Computed values

* AlGeLaZn₂ (space group P4/nmm, No. 129): DFT-r2SCAN hull distance 0.0 meV/atom, cohesive energy of the solid 3.42 eV/atom, density of states at the Fermi energy 0.22 per eV per atom, bare electronic specific heat coefficient γ 2.55 mJ/(mol K²), mass density 6.26 g/cm^3
* SrAl3Ge3 (space group R-3): DFT-r2SCAN hull distance 81 meV/atom, cohesive energy of the solid 3.73 eV/atom, density of states at the Fermi energy 0.31 per eV per atom, bare electronic specific heat coefficient γ 5.18 mJ/(mol K²), mass density 3.76 g/cm^3
* Pd₂Si₄Sr₃ (space group C2/m, No. 12): DFT-r2SCAN hull distance 21 meV/atom, cohesive energy of the solid 4.30 eV/atom, density of states at the Fermi energy 0.32 per eV per atom, bare electronic specific heat coefficient γ 6.84 mJ/(mol K²), mass density 4.64 g/cm^3
* HfNbSe₂Te₂ (space group P3m1, No. 156): PBEsol+DMFT γel 10.686 mJ/(mol K²)
* AlMnNiTi (space group F4̄3m, No. 216): DFT-r2SCAN hull distance 78 meV/atom, cohesive energy of the solid 4.43 eV/atom, density of states at the Fermi energy 0.04 per eV per atom, bare electronic specific heat coefficient γ 0.36 mJ/(mol K²), mass density 6.30 g/cm^3
* NbO₄Sr₂ (space group I4/mmm, No. 139), +1% uniaxial strain along [110]: PBEsol+DMFT γel 12.838 mJ/(mol K²)
* SrRu2Zn2C (space group P4/mmm): DFT-r2SCAN hull distance 0.0 meV/atom, cohesive energy of the solid 4.33 eV/atom, density of states at the Fermi energy 0.40 per eV per atom, bare electronic specific heat coefficient γ 5.70 mJ/(mol K²), mass density 7.49 g/cm^3
* MoPdTi₄ (space group P4/mmm, No. 123): DFT-r2SCAN hull distance 60 meV/atom, cohesive energy of the solid 4.97 eV/atom, density of states at the Fermi energy 1.14 per eV per atom, bare electronic specific heat coefficient γ 16.20 mJ/(mol K²), mass density 6.81 g/cm^3
* Ba2CuO2Se (space group P4/mmm): PBEsol+DMFT γel 6.396 mJ/(mol K²)
* FeSi (space group Pm3̄m, No. 221), at 3 GPa: PET-OMAD-S (machine-learned potential) direction-averaged CLTE at 300 K 9.422 ppm/K, thermodynamic Grüneisen parameter γth at 300 K 2.086, CP(T = 300 K) 42.64 J/(mol K), entropy at 298.15 K 38.48 J/(mol K) [expt.: FeSi (P213) at ambient pressure: linear thermal expansion coefficient = 13 10⁻⁶/K (298 K), heat capacity = 49.2 J/(mol K) (298 K), standard entropy = 11 cal/(mol K) (298 K)]
* Ag₆Ba₁₂Sr (space group Im3̄, No. 204): DFT-r2SCAN hull distance 19 meV/atom, cohesive energy of the solid 2.45 eV/atom, density of states at the Fermi energy 0.84 per eV per atom, bare electronic specific heat coefficient γ 37.4 mJ/(mol K²), mass density 4.31 g/cm^3
* TaVC2 (space group Pmmn): PBEsol+DMFT γel 5.184 mJ/(mol K²)